First-principles data

Task: estimate the HISS+SOC result for ordered Cd0.25Hg0.5Zn0.25S (Cm, no. 8).
Answer: lowest Γ-point phonon frequency excluding acoustic modes (imaginary reported as negative) 29.39 cm⁻¹

Q: What does DFT (r2SCAN) give for ordered Sr1.5Ca0.5PuN3 (C2/m, no. 12)?
A: The average electron effective mass is 5.60 mₑ.

Task: estimate the hybrid DFT (HSE06) result for Ti3Sn7O20 (Cmmm).
Answer: calculated minimum direct energy gap 3.75 eV, ρ_calc 6.23 g/cm^3 and formation energy with respect to competing phases 35 meV atom⁻¹

Task: estimate the DFT (r2SCAN) result for Zn2Au5Cu2 (C2/m, no. 12).
Answer: volume-normalised absorption cross-section of a small spherical particle in water over 400–700 nm 23 μm²/μm³ and volume-normalised absorption cross-section of a small spherical particle in water over 700–1350 nm 2.0 μm²/μm³

Task: estimate the DFT (r2SCAN) result for Pb3Y5 (P6_3/mcm, no. 193).
Answer: bulk modulus B 62 GPa

Q: What does DFT (r2SCAN) give for Sr2BN2I (P2_1/m, no. 11)?
A: The hull distance is 0.0 meV atom⁻¹, the atomisation energy per atom is 4.93 eV per atom, the ρ_calc is 3.91 g/cm^3 and the spin-orbit-corrected formation energy per atom is -1.489 eV per atom.
In experiments on Sr2BN2I (monoclinic), the density is 3.936 g/cm³ (calculated from X-ray cell).

Q: What does DFT (r2SCAN) give for CrNi2S4 (Imma, no. 74)?
A: The plasma frequency is 2.30 eV, the √⟨v_F²⟩ is 3.02 ×10⁵ m/s, the ρ0 × λ is 31.6 ×10⁻¹⁶ Ω m², the plasma frequency along the direction where it is lowest is 2.04 eV, the ħω_p (max) is 2.46 eV and the resistivity × MFP along the best axis is 27.0 ×10⁻¹⁶ Ω m².

Task: estimate the DFT (r2SCAN) result for CeN (Fm-3m, no. 225).
Answer: spectral reflectance R(λ) at 450 nm 36 %, spectral reflectance R(λ) at 550 nm 30 %, spectral reflectance R(λ) at 633 nm 22 % and spectral reflectance R(λ) at 650 nm 22 %